Computed values

crystal	symmetry	system	theory	remark	result
rhombohedral SrAg2HgBr6	R3, rhombohedral	-	r2SCAN+rVV10	-	energy above hull 55 meV/atom; cohesive energy 2.80 eV/atom; density 5.53 g/cm³; formation energy with spin-orbit coupling -1.003 eV/atom
cubic Fe6Sn23	Fm-3m, cubic	-	DFT-r2SCAN	-	formation energy 0.2 eV per atom
Ag2PbCl6	C2/c	-	r2SCAN+rVV10	-	band centre from the Fermi level (filled shells, Cl 3p) -2.46 eV
orthorhombic Y3RhB7	Cmcm, orthorhombic	-	DFT-r2SCAN	-	mean Bader basin volume (Y) 13.8 Å³; mean Bader basin volume (Rh) 14.6 Å³; mean Bader basin volume (B) 10.5 Å³
monoclinic Sc2AlGe2	C2/m, monoclinic	-	DFT-r2SCAN	-	mean Bader basin volume (Sc) 12.3 Å³; mean Bader basin volume (Al) 12.4 Å³; mean Bader basin volume (Ge) 27.6 Å³
rhombohedral Sc2ON	R-3m, rhombohedral	-	DFT-r2SCAN	-	shear modulus 144 GPa; Young's modulus 348 GPa
monoclinic Ca4GeN4	P21/c, monoclinic	lithium-on-calcium substitution, at (0.42, 0.24, 0.46) on a 4e lattice site	r2SCAN with HSE06 band edges	-	unpaired electrons (charge +3) 2; unpaired electrons (charge 0) 1; unpaired electrons (charge -1) 0.00
monoclinic ordered Sc0.5Al0.5N	P2/m, monoclinic	neutral scandium vacancy (site 1 of 2), vs. pure elements, 24 atoms/cell	DFT-PBEsol	-	formation energy 9.0 eV
trigonal Cs2PbCl6 (caesium hexachloroplumbate(IV))	P-3m1, trigonal	-	DFT-PBEsol	-	shear modulus (Hill average) 4.65 GPa; Young's modulus (Hill average) 12.23 GPa; elastic constant C11 27.13 GPa; elastic constant C12 9.36 GPa; elastic constant C13 4.27 GPa
cubic VCr2	Fd-3m, cubic	in the NbCr2 lattice	DFT-r2SCAN	doubtful	lowest optical phonon at the zone centre (negative if imaginary) 174.8 cm⁻¹
orthorhombic MgMnInS4	Imma, orthorhombic	-	DFT-r2SCAN	elastically unstable	density 3.64 g/cm³
Sm2O2(CN2)	P-3m1	Zr on Sm's site	DFT-HSE06	4f levels left out	transition level above valence band (+1/0) 4.45 eV; transition level below conduction band (+1/0) 0.60 eV; transition level above valence band (0/-1) 4.61 eV; transition level below conduction band (0/-1) 0.44 eV
monoclinic In2SeS2	Cc, monoclinic	arsenic-on-selenium substitution	r2SCAN+rVV10, against HSE06's band edges	-	defect's donor level, below the conduction-band bottom 1.06 eV; defect's acceptor level, above the valence-band top 1.35 eV; defect's deepest level, from the nearer band edge 1.06 eV; peak energy of the acceptor's emission 0.65 eV; defect's classical barrier to capture 0.19 eV
trigonal SrZrTeO6	P312, trigonal	-	DFT-r2SCAN	-	bulk modulus 95 GPa
orthorhombic Sc11Ni4Ga9	Cmmm, orthorhombic	-	DFT-r2SCAN	-	resistivity times mean free path along worst axis 47.4 ×10⁻¹⁶ Ω m²
trigonal YSc3In2N6	P3m1, trigonal	(10-10) plane strained biaxially by +3%	DFT-r2SCAN	without LO-TO splitting	highest zone-center phonon 611 cm⁻¹